{"formula": "Zr4IrPd3", "sg": "Pm", "xc": "r²SCAN", "unscreened plasma frequency [eV]": 2.81, "root-mean-square Fermi velocity [×10⁵ m/s]": 2.86, "product of resistivity and mean free path [×10⁻¹⁶ Ω m²]": 19.0, "ωp,min [eV]": 2.59, "maximum plasma frequency [eV]": 3.07, "resistivity–mean free path product along the best axis [×10⁻¹⁶ Ω m²]": 16.1}
{"formula": "NaRhBi", "sg": "P4/nmm", "xc": "r²SCAN", "unscreened plasma frequency [eV]": 3.54, "root-mean-square Fermi velocity [×10⁵ m/s]": 3.94, "product of resistivity and mean free path [×10⁻¹⁶ Ω m²]": 16.4, "ωp,min [eV]": 3.14, "maximum plasma frequency [eV]": 3.72, "resistivity–mean free path product along the best axis [×10⁻¹⁶ Ω m²]": 15.2}
{"formula": "HfFePtAl", "sg": "F-43m", "xc": "r²SCAN", "unscreened plasma frequency [eV]": 3.32, "root-mean-square Fermi velocity [×10⁵ m/s]": 4.48, "product of resistivity and mean free path [×10⁻¹⁶ Ω m²]": 20.7}
{"formula": "Y3Co4Ni2", "sg": "P-6m2", "xc": "r²SCAN", "unscreened plasma frequency [eV]": 2.52, "root-mean-square Fermi velocity [×10⁵ m/s]": 2.44, "product of resistivity and mean free path [×10⁻¹⁶ Ω m²]": 23.6, "ωp,min [eV]": 1.30, "maximum plasma frequency [eV]": 2.94, "resistivity–mean free path product along the best axis [×10⁻¹⁶ Ω m²]": 17.7}
{"formula": "Ti3SbTe3", "sg": "P63/m", "xc": "r2SCAN+rVV10", "unscreened plasma frequency [eV]": 1.11, "root-mean-square Fermi velocity [×10⁵ m/s]": 1.74, "product of resistivity and mean free path [×10⁻¹⁶ Ω m²]": 80.9, "ωp,min [eV]": 0.88, "maximum plasma frequency [eV]": 1.45, "resistivity–mean free path product along the best axis [×10⁻¹⁶ Ω m²]": 52.8}
{"formula": "SrNi3Zn9", "sg": "C2/m", "xc": "r²SCAN", "unscreened plasma frequency [eV]": 4.45, "root-mean-square Fermi velocity [×10⁵ m/s]": 5.36, "product of resistivity and mean free path [×10⁻¹⁶ Ω m²]": 14.4, "ωp,min [eV]": 4.07, "maximum plasma frequency [eV]": 5.04, "resistivity–mean free path product along the best axis [×10⁻¹⁶ Ω m²]": 11.9}
{"formula": "BaFeAgP", "sg": "P4/nmm", "xc": "r²SCAN", "unscreened plasma frequency [eV]": 2.24, "root-mean-square Fermi velocity [×10⁵ m/s]": 3.54, "product of resistivity and mean free path [×10⁻¹⁶ Ω m²]": 39.3, "ωp,min [eV]": 1.46, "maximum plasma frequency [eV]": 2.54, "resistivity–mean free path product along the best axis [×10⁻¹⁶ Ω m²]": 32.7}
{"formula": "LaIrGeSi2", "sg": "I4mm", "xc": "r²SCAN", "unscreened plasma frequency [eV]": 3.58, "root-mean-square Fermi velocity [×10⁵ m/s]": 5.69, "product of resistivity and mean free path [×10⁻¹⁶ Ω m²]": 22.8, "ωp,min [eV]": 3.51, "maximum plasma frequency [eV]": 3.71, "resistivity–mean free path product along the best axis [×10⁻¹⁶ Ω m²]": 19.7}
{"formula": "Y2Fe2Rh2IrB4", "sg": "Fmmm", "xc": "r²SCAN", "unscreened plasma frequency [eV]": 2.58, "root-mean-square Fermi velocity [×10⁵ m/s]": 2.88, "product of resistivity and mean free path [×10⁻¹⁶ Ω m²]": 23.2, "ωp,min [eV]": 2.35, "maximum plasma frequency [eV]": 2.89, "resistivity–mean free path product along the best axis [×10⁻¹⁶ Ω m²]": 20.2}
{"formula": "YCuZn", "sg": "C2/m", "xc": "r²SCAN", "unscreened plasma frequency [eV]": 4.17, "root-mean-square Fermi velocity [×10⁵ m/s]": 4.63, "product of resistivity and mean free path [×10⁻¹⁶ Ω m²]": 14.2, "ωp,min [eV]": 3.24, "maximum plasma frequency [eV]": 4.81, "resistivity–mean free path product along the best axis [×10⁻¹⁶ Ω m²]": 12.0}
{"formula": "ScZrAuZn", "sg": "Pmm2", "xc": "r²SCAN", "unscreened plasma frequency [eV]": 2.66, "root-mean-square Fermi velocity [×10⁵ m/s]": 3.22, "product of resistivity and mean free path [×10⁻¹⁶ Ω m²]": 24.3, "ωp,min [eV]": 1.91, "maximum plasma frequency [eV]": 3.35, "resistivity–mean free path product along the best axis [×10⁻¹⁶ Ω m²]": 16.4}
{"formula": "YbGaAl", "sg": "P63/mmc", "xc": "r²SCAN", "unscreened plasma frequency [eV]": 3.83, "root-mean-square Fermi velocity [×10⁵ m/s]": 4.38, "product of resistivity and mean free path [×10⁻¹⁶ Ω m²]": 15.6, "ωp,min [eV]": 3.45, "maximum plasma frequency [eV]": 4.00, "resistivity–mean free path product along the best axis [×10⁻¹⁶ Ω m²]": 14.6}